Computed values

Cr₂KO₆Y [P4/mmm, #123]; PET-OMat-S (machine-learned potential); volume of the conventional unit cell: 112.8 Å³; number of atoms in the cell: 10
AlNb₃Ni₂Ru₆ [Immm, #71]; GGA-PBEsol; volume of the conventional unit cell (24 atoms): 334.0 Å³
Gd₂I₂Sb [P-3m1, #164]; r2SCAN+rVV10; volume of the conventional unit cell (Z = 1): 175.8 Å³
MgPd₈ [I4/mmm, #139]; PET-OMat-S (machine-learned potential); volume of the conventional unit cell: 277.7 Å³; number of formula units Z: 2; volume per atom: 15.43 Å³
CoGaMnRh [F-43m, #216]; r²SCAN; volume of the conventional unit cell (Z = 4): 208.2 Å³
CdCu₂GeSSe₃ [Cm, #8]; MACE-MPA-0 (machine-learned potential); volume of the conventional unit cell: 368.3 Å³; number of formula units Z: 2
ordered Sr₀.₅Ca₀.₅Mg [C2/m, #12]; GGA-PBEsol; volume of the conventional unit cell: 261.9 Å³; number of atoms in the cell: 8
G-lanthanum disilicate; r²SCAN; volume of the conventional unit cell (44 atoms): 631.4 Å³; volume per atom: 14.35 Å³
cubic AuBiCa; DFT-LDA; volume of the conventional unit cell (12 atoms): 309.6 Å³
Ga₃LaMg₉ [C2/m, #12]; r²SCAN; volume of the conventional unit cell: 561.6 Å³; number of atoms in the cell: 26
As₂CSc₅ [Pbam, #55]; r²SCAN; volume of the conventional unit cell (16 atoms): 289.4 Å³; volume per atom: 18.09 Å³
La₂Te₄Y [Imma, #74]; r2SCAN+rVV10; volume of the conventional unit cell (Z = 4): 998.2 Å³
SrZnO2 [Pnma]; GGA-PBEsol; volume of the conventional unit cell: 216.3 Å³; number of atoms in the cell: 16
3R-copper indium oxide; PBE+D3; volume of the conventional unit cell (hexagonal axes, Z = 3): 166.8 Å³; volume per atom: 13.90 Å³
ClO2F7 [C2]; r2SCAN+rVV10; volume of the conventional unit cell (20 atoms): 274.8 Å³; volume per atom: 13.74 Å³
Fe₃Pt [Pm-3n, #223]; r²SCAN; volume of the conventional unit cell (8 atoms): 105.4 Å³